crystal & space group & method & cell volume V (Z = 2) [Å³] & volume per atom [Å³] \\
\hline
monoclinic Co2PtTi & P21/m, #11 & PET-OMat-S (machine-learned potential) & 104.4 & 13.06 \\